Computed values

Q: What does r2SCAN give for BNPrRu (P4/nmm)?
A: The volume of the conventional unit cell (Z = 2) is 109.6 Å³.